Compound, Symmetry, System, Theory, Remark, Result
LaLuB₂O₆, No. 2, -, "an estimate of Ce³⁺'s light (r2SCAN+U ΔSCF and a learned potential's force constants, scaled to measurement)", -, estimated photon energy of 5d → 4f emission from trivalent cerium 3.17 eV
RbPbIO₆, No. 182, at 600 K, r2SCAN, -, median heat-carrier MFP 8.8 nm; median heat-carrier speed 2.0 km/s; thermal-conductivity-weighted median phonon lifetime 4.7 ps
calcite lutetium borate, No. 167, -, r2SCAN, -, size of the B NMR quadrupolar coupling CQ 2.69 MHz; highest ν_NQR(B) 1.34 MHz; oxygen electric field gradient (Vzz) -5.75 ×10²¹ V/m²; asymmetry parameter η of the O EFG tensor 0.90; size of the O NMR quadrupolar coupling CQ 3.56 MHz; highest ν_NQR(O) 0.956 MHz
RbMnZrS₃ (rubidium manganese zirconium sulfide), No. 63, -, HSE06, -, calculated band gap in one spin channel 2.04 eV
V4Co5Sb5, I-4, "(110) surface, ending in Co over VSb, from the bulk band edges", HSE06, -, surface electron affinity (EA) 3.63 eV
intermetallic BaCuAl₂, No. 63, -, r2SCAN, -, electrical resistivity at 300 K 27.0 μΩ cm
N₁₇W₆₂Zr₂₁ glass, -, -, r2SCAN, a learned potential made the glass; some cells are partly ordered, KG electrical resistivity at 300 K 190 μΩ cm
CuAl₀.₇₅In₀.₂₅S₂, No. 122, disordered solid solution, HSE06, -, calculated band gap with SOC 2.40 eV; calculated band-gap bowing 1.36 eV
TiTeS, No. 156, -, r2SCAN+rVV10, -, volume per atom 23.4 A^3/atom
SiTe2, P21/c, -, r2SCAN+rVV10, -, minimum silicon–tellurium bond distance d_min 2.52 Å
BaIrGa6, P4/mmm, (100) surface, r2SCAN, -, surface formation energy 0.93 J m⁻²
Ba5Al5Sn, P-6m2, -, PBEsol + SOC, -, ħω_ph at 50% of cumulative ρ(77 K) 9.0 meV
Fe2CoPt5, Pbam, -, r2SCAN, -, logarithmic derivative of the magnetic moment with respect to volume 0.40; B 234 GPa
Tl₂PbHgCl₄ (thallium lead mercury chloride), No. 12, -, r2SCAN shifted to the HSE06 gap + SOC, -, "calculated absorption onset relative to the band gap 0.76 eV; E_onset (direct absorption, α = 10/μm) 3.22 eV; linear absorption coefficient (direct transitions, 589 nm) 0.00 per μm; limiting efficiency of a 0.5-micrometre-thick solar cell based on the direct absorption spectrum 4.9 %"
Cs2K2TeO5, P42/mnm, -, r2SCAN, -, B0 41 GPa
MoGe (molybdenum germanide), No. 198, -, r2SCAN, -, Mo 4d partial density of states at the Fermi level per eV per Mo atom 1.18; Ge 4s partial density of states at the Fermi level per eV per Ge atom 0.025; Ge 4p partial density of states at the Fermi level per eV per Ge atom 0.10
CuMg₂AlSe₄ (copper magnesium aluminum selenide), No. 121, "point defect Be_Al, in the growth that favours it most", r2SCAN with HSE06 band edges, -, formation energy E_f of the defect with charge 0 for a Fermi level at the top of the valence band 0.78 eV; formation energy E_f of the defect with charge -1 for a Fermi level at the top of the valence band 1.69 eV
B₂₂N₂₈Ta₅₀ glass, -, -, r2SCAN, a learned potential made the glass, density ρ 13.1 g/cm^3
Cs₂ThBr₅Cl, No. 107, -, HSE06, -, calculated electronic band gap 5.24 eV
CdSbS₂Br, No. 12, -, r2SCAN + SOC, -, valence-band spin splitting 0.00 meV; spin-splitting parameter α of the valence band 0.00 eV Å; energy separation of the spin-split conduction bands 0.00 meV; spin-splitting coefficient α for conduction electrons 0.00 eV Å
intermetallic Ti₂CrRh, No. 123, -, r2SCAN, -, minimum titanium–chromium bond distance d_min 2.66 Å; minimum titanium–rhodium bond distance d_min 2.66 Å
La2Rh2Ga, Cmce, -, r2SCAN, -, interband contribution to ε2 at 3 eV 16; interband contribution to ε2 at 5 eV 7.2
GeAsSe, C2/m, -, r2SCAN+rVV10, -, "root-mean-square displacement of germanium atoms along a at 298 K 0.120 Å; RMS atomic displacement (Ge, b axis, 298 K) 0.105 Å; rms thermal displacement of Ge atoms parallel to c at 298 K 0.095 Å; root-mean-square displacement of arsenic atoms along a at 298 K 0.117 Å; RMS atomic displacement (As, b axis, 298 K) 0.107 Å; rms thermal displacement of As atoms parallel to c at 298 K 0.100 Å"
intermetallic TaMn₂In, No. 123, -, PBEsol+DMFT, -, long-time d-shell moment in the paramagnet (maximum over sites) 1.295 μB; largest equal-time local magnetic moment of any d shell 2.294 μB; mass enhancement m*/m 2.716